Calculated properties

When CeRuZn (Pnma, no. 62) is calculated with r²SCAN, the magnetic moment per atom is 0.00 Bohr magnetons per atom. When LaMgAlSi2 (P3m1) is calculated with r²SCAN, the magnetic moment per atom is 0.00 Bohr magnetons per atom. We ran r²SCAN+rVV10 on Fe2OSe (P4/mmm) and found that its magnetic moment per atom is 0.00 Bohr magnetons per atom. We ran GGA-PBEsol on NiRu (R3̄m, no. 166) (fixed NiCu cell) and found that its magnetic moment per atom is 0.00 Bohr magnetons per atom. When LuAlO3 (Pnma) is calculated with r²SCAN, the magnetic moment per atom is 0.00 Bohr magnetons per atom. When Al₃B₄Na₃O₁₂ (F4̄3c, no. 219) is calculated with r²SCAN, the magnetic moment per atom is 0.00 Bohr magnetons per atom. When AlHS (P3m1, no. 156) is calculated with HSE06+D3, the magnetic moment per atom is 0.00 Bohr magnetons per atom. We ran r²SCAN on CsScO2 (P21/m) and found that its magnetic moment per atom is 0.00 Bohr magnetons per atom. We ran r²SCAN+rVV10 on Ac2TeS2 (P-3m1) and found that its magnetic moment per atom is 0.00 Bohr magnetons per atom. We ran r²SCAN on KO₆Te₂Y (P2₁/c, no. 14) and found that its magnetic moment per atom is 0.00 Bohr magnetons per atom. We ran r²SCAN on AlPt₂Zn (Fm3̄m, no. 225) and found that its magnetic moment per atom is 0.00 Bohr magnetons per atom. When Sc4C3 (I-43d) is calculated with r²SCAN+rVV10, the magnetic moment per atom is 0.00 Bohr magnetons per atom. We ran GGA-PBE on CaBeB (P-6m2) and found that its magnetic moment per atom is 0.00 Bohr magnetons per atom. We ran r²SCAN+rVV10 on Br₆Cs₂Po (Fm3̄m, no. 225) and found that its magnetic moment per atom is 0.00 Bohr magnetons per atom. When InIrSc₂ (P4/mmm, no. 123) is calculated with r²SCAN, the magnetic moment per atom is 0.00 Bohr magnetons per atom. When Al₄Be₂Lu₃Pt₅ (Immm, no. 71) is calculated with r²SCAN, the magnetic moment per atom is 0.00 Bohr magnetons per atom.